First-principles data

r²SCAN+rVV10 predicts that TiRhNi2 (P4/mmm, no. 123) has a magnetic moment of 0.71 μB/formula unit.
DFT-r2SCAN gives Hg2CrO5 (C2/m, no. 12) a total magnetic moment of 0.00 μB per formula unit.